- La2PbSe [P4/mmm]: PBEsol with the coupling to phonons, with spin-orbit coupling Sommerfeld constant γ calculated with spin-orbit interaction 2.65 mJ/(mol K²)